Q: What does r2SCAN+rVV10 give for rhombohedral AsI3 (arsenic triiodide) (R-3)?
A: The bulk modulus K is 9 GPa.

Q: What does r2SCAN meta-GGA give for BaNi2Al (Pmmn)?
A: The bulk modulus K is 56 GPa.

Q: What does PET-OMat-S (machine-learned potential) give for MgLu2SiO6 (R-3)?
A: The bulk modulus K is 139 GPa.

Task: estimate the r2SCAN meta-GGA result for tetragonal Al1 Sc2 Y1 (P4/mmm).
Answer: bulk modulus K 58 GPa

Q: What does PET-OMat-S (machine-learned potential) give for Na2Al2P2S (C2/m)?
A: The bulk modulus K is 34 GPa.

Q: What does PET-OMat-S (machine-learned potential) give for orthorhombic ordered Hf0.5Ti1.5Si (Fmm2)?
A: The bulk modulus K is 137 GPa.

Task: estimate the r2SCAN meta-GGA result for orthorhombic Be1 Ge1 N2 (Pna2_1).
Answer: bulk modulus K 208 GPa

Task: estimate the r2SCAN meta-GGA result for rhombohedral Pd2 Rh1 Sc4 Zn1 (R-3m).
Answer: bulk modulus K 114 GPa

Q: What does r2SCAN+rVV10 give for monoclinic ordered Bi2Te2.5S0.5 (Cm)?
A: The bulk modulus K is 29 GPa.

Q: What does SevenNet-0 (machine-learned potential) give for orthorhombic Ca4 Mg1 S5 (Immm)?
A: The bulk modulus K is 62 GPa.

Task: estimate the r2SCAN meta-GGA result for triclinic O7 Pd1 Sm4 (P-1).
Answer: bulk modulus K 149 GPa

Task: estimate the PET-MAD-S 1.6+D3(BJ) (machine-learned potential) result for triclinic C4H4BI3N2 (P-1).
Answer: bulk modulus K 10 GPa

Q: What does r2SCAN meta-GGA give for Li2Sc2CO2 (R-3m)?
A: The bulk modulus K is 137 GPa.

Q: What does r2SCAN+rVV10 give for hexagonal La1 Pt1 Sb1 (P6_3mc)?
A: The bulk modulus K is 97 GPa.

Q: What does DFT-LDA give for CaSn2Sb (P4/mmm)?
A: The bulk modulus K is 53 GPa.

Task: estimate the r2SCAN+rVV10 result for Co3RhTe8 (C2/m).
Answer: bulk modulus K 55 GPa